DFT results

Q: What does r2SCAN+rVV10 give for C₃₈H₃₂O₄Si₄ (P1̄)?
A: The electron effective mass at 24° from [101] is 1.4 m_e, the electron effective mass at 14° from [101̄] is 2.0 m_e and the conduction-band effective mass 11° off the ac-plane normal is 3.8 m_e.

Q: What does r2SCAN give for a self-trapped hole in In6WO12 (R-3)?
A: The polaron binding energy is 0.78 eV, the Et − Ev is 2.02 eV, the lattice deformation energy is 1.24 eV and the activation energy for hopping is 0.23 eV.

Task: estimate the r2SCAN result for PtRh₃Y₂ (R3̄m).
Answer: reflectance at a wavelength of 450 nm 61 %, reflectance at a wavelength of 550 nm 60 %, reflectance at a wavelength of 633 nm 66 % and reflectance at a wavelength of 650 nm 66 %

Task: estimate the PBEsol result for HgMg₂Se₂Te (Cm).
Answer: me* 0.12 m_e

Q: What does HSE06 with spin–orbit coupling give for SnTaO3 (C2)?
A: The intrinsic conductivity normalised by the relaxation time τ at room temperature is 0.69 ×10¹⁸ per Ω m s, the intrinsic conductivity normalised by the relaxation time τ at 600 K is 2.9 ×10¹⁸ per Ω m s and the intrinsic conductivity normalised by the relaxation time τ at 900 K is 5.8 ×10¹⁸ per Ω m s.

Q: What does r2SCAN give for C₃Cr₄Mo₂Zn₃ (C2/c)?
A: The N(EF) is 0.52 per eV per atom.

Task: estimate the r2SCAN result for the (11-21) surface of ErCuIn (P-62m) (ending in 2 Cu over 2 Er).
Answer: vacuum work function 3.56 eV

Task: estimate the r2SCAN with HSE06 band edges result for lithium substituting for strontium (LiSr) in GaGeNSr₂ (P2₁/m) (2e (0.2, 0.25, 0.97), under optimal growth conditions for forming this defect).
Answer: energy of formation for net charge 0 with the electron chemical potential at the VBM 1.43 eV and energy of formation for net charge -1 with the electron chemical potential at the VBM 1.43 eV

Q: What does vdW-DF-cx give for HfPdPtSc (F4̄3m)?
A: The mean density of states in a window of roughly ±0.2 eV centred on EF is 0.826 states/eV per atom and the average vF is 4.791 10⁵ m/s.

Q: What does r2SCAN give for AsC₂SiTi₄ (P6̄m2)?
A: The volume per atom is 13.1 Å³/atom.

Q: What does r2SCAN give for Pd₉Ta₂Zn (P4/mmm)?
A: The EFG Vzz (Ta) is 0.81 ×10²¹ V/m², the quadrupole asymmetry parameter for tantalum is 0.00, the size of the Ta NMR quadrupolar coupling CQ is 61.9 MHz, the highest pure quadrupole resonance frequency of tantalum is 13.3 MHz, the EFG Vzz (Zn) is 0.70 ×10²¹ V/m² and the quadrupole asymmetry parameter for zinc is 0.00.

Q: What does r2SCAN+rVV10 give for BaBiHgRb (F4̄3m)?
A: The ΔE_hull is 9 meV atom⁻¹, the E_coh is 2.31 eV atom⁻¹, the theoretical density is 6.93 g/cm³ and the DFT+SOC formation energy is -0.724 eV atom⁻¹.

Q: What does r2SCAN give for AlTeY₄ (Pnma)?
A: The total spin moment (SOC included) is 0.27 μB per formula unit.

Task: estimate the r2SCAN+rVV10 result for I₄KNaRb₂ (P2/m).
Answer: ΔE_hull 17 meV atom⁻¹, E_coh 2.82 eV atom⁻¹, theoretical density 3.57 g/cm³ and DFT+SOC formation energy -1.615 eV atom⁻¹

Task: estimate the LDA result for Au3Ge (Pm-3m).
Answer: minimum optical phonon frequency ω_min at the Γ point (imaginary modes negative) 63.97 cm-1

Task: estimate the HSE06 result for Mn2Au5Si (Pbam).
Answer: calculated E_gap 0.00 eV

Task: estimate the LDA result for the (100) surface of TiPt8 (I4/mmm) (16.6 Å film).
Answer: mean density of states in a window of roughly ±0.2 eV centred on EF 1.064 states/eV per atom

Q: What does r2SCAN+U give for spinel Ge₃Li₂NiO₈?
A: The ⟨q_Bader⟩(Li) is 0.90 e, the ⟨q_Bader⟩(Ni) is 1.30 e, the ⟨q_Bader⟩(Ge) is 2.50 e and the ⟨q_Bader⟩(O) is -1.33 e.

Task: estimate the r2SCAN result for Fe₈Mn (I4/mmm).
Answer: bare plasma frequency ωpl 4.11 eV, square root of the mean-square Fermi velocity 3.29 ×10⁵ m/s, ρλ 12.4 ×10⁻¹⁶ Ω m², min. plasma freq. 3.87 eV, highest plasma frequency ωp in any direction 4.57 eV and resistivity–mean free path product along the best axis 9.23 ×10⁻¹⁶ Ω m²

Q: What does r2SCAN+rVV10 give for Fm-3m Rh(100) on R-3m MgCN2(01-12) (remark: this method failed a lab check: work of separation)?
A: The work of interfacial separation is 1.14 J m⁻².

Task: estimate the r2SCAN result for Ga₂PPd₈ (C2/m).
Answer: small-sphere absorption in water over the 400–700 nm range 18 μm²/μm³ and small-sphere absorption in water over the 700–1350 nm range 5.4 μm²/μm³

Task: estimate the r2SCAN result for CaGa₂Pt₂Zr (P3̄m1).
Answer: imaginary part of the interband dielectric function at 3 eV 15 and imaginary part of the interband dielectric function at 5 eV 7.4

Task: estimate the r2SCAN result for Bi substituting for Sb in Hf3Zr3AuSb2 (P31m) (1 in 6).
Answer: energy of substitution 1.02 eV

Task: estimate the r2SCAN result for a dilute Ga solute in TaW (Fd-3m) (remark: it replaces Ta; with a chemical potential of -0.03 eV for the replaced atom).
Answer: E_sol relative to the pure solute element 0.28 eV

Task: estimate the DD-RSH-CAM result for a lithium antisite on the germanium site (LiGe) in lithium metagermanate (Cmc2₁).
Answer: ε(2−/3−) − Ev 6.53 eV and Ec − ε(2−/3−) 1.57 eV

Task: estimate the r2SCAN+DMFT at 600 K with a fixed double counting result for B₂MnTa₂ (P4/mbm).
Answer: visible light transmittance of a 10 nm metal film (DMFT) 19 %, PM-phase bandgap Eg in the DMFT calculation of optical spectra 0.0 eV, DMFT optical spectral weight below 0.5 eV relative to band theory 94 %, optical absorption coefficient α at λ = 5000 nm (DMFT) 32.9 per μm, DMFT reflectance at 5000 nm 89 % and DMFT solar absorptance of a flat surface 44 %

Task: estimate the r2SCAN result for B₃Mo₃Pt (Cmcm).
Answer: N(EF) 0.36 per eV per atom

Task: estimate the r2SCAN result for SrMgZn11 (C2/m).
Answer: size of the Mg NMR quadrupolar coupling CQ 2.58 MHz and highest pure quadrupole resonance frequency of magnesium 0.774 MHz

Task: estimate the r2SCAN+rVV10 result for TaTeS (P21/m).
Answer: imaginary part of the interband dielectric function at 3 eV 6.8 and imaginary part of the interband dielectric function at 5 eV 8.3

Q: What does r2SCAN give for RbCu₂(SO₄)₂(OH)·H₂O (Cm)?
A: The volume per atom is 11.1 Å³/atom.

Q: What does r2SCAN give for monoclinic lanthanum(III) phosphate?
A: The F_vib(50 K) is 85 meV atom⁻¹, the F_vib(100 K) is 84 meV atom⁻¹, the F_vib(200 K) is 75 meV atom⁻¹, the F_vib(298 K) is 59 meV atom⁻¹, the F_vib(600 K) is -21 meV atom⁻¹ and the F_vib(1000 K) is -180 meV atom⁻¹.

Q: What does r2SCAN give for Mg₂PdSn (P4/mmm) (remark: metallic, and in good metals electrons carry most of the heat)?
A: The Pugh's ratio B/G is 3.79, the longitudinal elastic wave velocity (vl) is 3.88 km/s, the sound velocity vT (shear mode) is 1.72 km/s, the average sound speed v_avg is 1.94 km/s, the Debye temperature is 215 K and the theoretical minimum κL is 0.56 W/(m K).